{"formula": "Zr4Ga2S", "sg": "C2/m", "case": "(31-1) surface", "xc": "the study of adsorption in HSE06+D4 (starting from r2SCAN's structures)", "hydrogen adsorption energy E_ads at the HSE06-D4 level [eV]": -1.45}